formula, symmetry, case, functional, remark, result
a-Ga₂₀Se₃₆S₄₄ (at.%), -, -, r2SCAN+rVV10, a learned potential made the glass, harmonic heat capacity (500 K) 0.427 J/(g K); harmonic heat capacity (600 K) 0.431 J/(g K)
(010) Hf₂TaNbO₈ surface, Cmm2, 10.2 Å film, HSE06, -, calculated band gap 0.00 eV
a-(SiO₂)₀.₅₆(CaO)₀.₄₄, -, -, r2SCAN+rVV10, a learned potential made the glass, Cahill-Pohl minimum thermal conductivity at 300 K 0.97 W/(m K); Cahill-Pohl minimum thermal conductivity at high temperature 1.1 W/(m K); longitudinal speed of sound 5.59 km/s; transverse speed of sound 3.02 km/s
BaAg₄As₃, P4/mmm, -, r²SCAN, -, calculated band gap 0.00 eV